DFT results

triclinic Li₄Fe₅Sb₃O₁₆ (P1, triclinic) | PBE+U (remark: another spin order may be lower) | total magnetic moment: 5.01 μB/formula unit
orthorhombic LuAlS₃ (Pnma, orthorhombic) | r2SCAN | total magnetic moment: 0.00 μB/formula unit
orthorhombic Sr₂Ca₂Mn₃O₉ (Imm2, orthorhombic) | PBE+U | total magnetic moment: 0.00 μB/formula unit
CoBi2O6 (P-31m) | r²SCAN+SOC (remark: other calculations of this phase find no net moment) | total magnetic moment: 3.05 μB/formula unit
monoclinic FeGe | r2SCAN | total magnetic moment: 2.27 μB/formula unit
rhombohedral Zr₂Nb₂C₃ (R3̄m, rhombohedral) | r2SCAN | total magnetic moment: 0.00 μB/formula unit
orthorhombic RbOH (Cmc2₁, orthorhombic) | r2SCAN | total magnetic moment: 0.00 μB/formula unit
tetragonal Rb₃MnO₄ (I4̄2m, tetragonal) | HSE06 (remark: other calculations of this phase find no net moment) | total magnetic moment: 2.0 μB/formula unit